Calculated properties

According to r2SCAN+rVV10, C12H28N6NiO6 (space group P-1, #2) has a G-modulus of 8.2 GPa, a Young's modulus of elasticity of 21.2 GPa, a Poisson coefficient of 0.29, a mass per unit volume of 1.67 g/cm3, a hydrostatic bulk modulus of 16.6 GPa and an A^U of 0.98.

At the DFT (r2SCAN) level, intermetallic Ti4NiCu (space group P4/mmm, #123) shows a G-modulus of 59.1 GPa, a Young's modulus of elasticity of 156 GPa, a Poisson coefficient of 0.32, a mass per unit volume of 5.85 g/cm3, a hydrostatic bulk modulus of 140 GPa and an A^U of 0.98.